DFT results

Calculations on the (011) facet of orthorhombic SrIrIn6 in No. 51 (terminated by Sr (out of SrIn2), with In, In, 2 In (out of SrIn2) and Ir beneath) with DFT (r2SCAN) yield a surface energy σ of 0.7 J/m^2.

With DFT (r2SCAN), we obtain for the (211) surface of PdIn in Pm-3m a surface energy σ of 1.0 J/m^2.

With DFT (r2SCAN), we obtain for the (110) facet of orthorhombic PdSn3 in No. 64 (terminated by a half-occupied layer of Sn, with Pd beneath) a surface energy σ of 0.7 J/m^2.

Calculations on the (010) facet of orthorhombic HfSn2Se4 in No. 55 with r2SCAN+rVV10 yield a surface energy σ of 0.2 J/m^2.

Calculations on the (11-23) facet of trigonal Ba6Mg12Bi11Sb in No. 157 with DFT (r2SCAN) yield a surface energy σ of 0.5 J/m^2.

With hybrid DFT (HSE06), we obtain for the (010) facet of orthorhombic Pd5CuGa6 in No. 65 (film thickness 13.0 Å) (remark: doubtful: it includes the strain energy of another functional's geometry) a surface energy σ of 0.9 J/m^2.

With HSE12, we obtain for the (001) facet of tetragonal RhGa4 in No. 114 (film thickness 9.7 Å) (remark: doubtful: it includes the strain energy of another functional's geometry) a surface energy σ of 1.2 J/m^2.

With DFT-PBEsol, we obtain for the (100) surface of TiNiSb in F-43m (no spin) a surface energy σ of 1.5 J/m^2.